r²SCAN+rVV10 and r²SCAN run on tetragonal TmAgTe2 finished: electron Fröhlich parameter α_e = 0.755, electron-polaron binding energy E_b = 14 meV, e⁻ polaron eff. mass = 0.40 m_0, valence-band Fröhlich constant = 0.780, binding energy E_pol of a hole polaron = 14 meV, hole polaron effective mass = 0.45 m_0
r2SCAN meta-GGA run on KZn2(HPO4)(PO4) (space group P-1) finished: E above hull = 0.0 meV per atom, cohesion energy = 4.69 eV atom⁻¹, volumetric mass density = 3.00 g cm⁻³
r2SCAN meta-GGA run on CaMnPtGe2 (space group I-4m2) finished: maximum spin moment within an atomic sphere = 3.68 μB
r2SCAN meta-GGA run on CoNb4S8 (space group P63/mmc) finished: shear modulus G = 57.9 GPa, Young's modulus = 139 GPa, Poisson ratio = 0.20, volumetric mass density = 4.91 g cm⁻³, incompressibility K = 71.6 GPa, universal anisotropy index A^U = 0.61
DFT (PBEsol) run on Rb2MgCdAs2 (space group P-4m2), on the lattice of K2MgCdAs2 finished: calculated direct gap E_g,dir = 0.733 eV
r2SCAN meta-GGA run on Hf2CoSi2 (space group P4/mbm) finished: nearest-neighbour bond length d(Co–Si) = 2.37 Å, nearest-neighbour bond length d(Hf–Si) = 2.64 Å
r2SCAN meta-GGA run on SrMgPdSn2 (space group P4/nmm), (001) facet, terminated by Pd over 2 Sn finished: WF = 4.62 eV
r2SCAN meta-GGA run on Y2PdN2 (space group I4/mmm) finished: interband part of Im ε(ω) at a photon energy of 3 eV = 4.0, interband part of Im ε(ω) at a photon energy of 5 eV = 4.0
r²SCAN + spin-orbit coupling run on K6MgO4 (space group P63mc), valence-band holes finished: absolute Seebeck coefficient S(T = 600 K) at doping level N = 1e+18 cm⁻³ = 739 μV K⁻¹, absolute Seebeck coefficient S(T = 600 K) at doping level N = 1e+19 cm⁻³ = 541 μV K⁻¹, absolute Seebeck coefficient S(T = 600 K) at doping level N = 1e+20 cm⁻³ = 343 μV K⁻¹, absolute Seebeck coefficient S(T = 600 K) at doping level N = 1e+21 cm⁻³ = 155 μV K⁻¹
r2SCAN meta-GGA run on Cu2TaO4 (space group P4122) finished: magnetization M = 0.14 μB per atom
HSE12s run on Ca3MoO6 (space group R-3) finished: calculated direct gap E_g,dir = 4.375 eV, isotropic shear modulus μ (Hill approximation) = 56.19 GPa, Hill-averaged Young's modulus = 146.0 GPa, C11 = 212.3 GPa, C12 = 75.54 GPa, C13 = 86.20 GPa
SOGGA11 run on Zr4Ti2NbBi (space group Amm2) (remark: doubtful: it includes the strain energy of another functional's geometry) finished: enthalpy of formation = -0.10 eV atom⁻¹
HSE06 hybrid DFT run on NaHS (space group R3m) finished: cell length a = 4.466 Å, lattice parameter c = 9.007 Å, volumetric mass density = 1.795 g cm⁻³, avg. NN distance r_NN = 1.761 Å, minimum distance between any two atoms = 1.345 Å [expt.: NaHS (rhombohedral, R-3m): density 1.79 g/cm³]
r²SCAN+rVV10 run on Bi2MgTe4 (space group R-3m) finished: calculated SOC-corrected minimum direct gap = 0.07 eV
r²SCAN+rVV10 with HSE06 band edges run on Bi2SiO5 (100) [Cmc21]/Ta3N5 (110) [Cmcm] finished: VBO (Bi2SiO5 relative to Ta3N5) = -1.50 eV, CBO (Bi2SiO5 relative to Ta3N5) = 0.00213 eV
r²SCAN+rVV10 run on beta-arsenic(III) telluride (space group R-3m) (remark: has imaginary modes) finished: most imaginary phonon frequency = -25 cm^-1, maximum phonon frequency = 207 cm^-1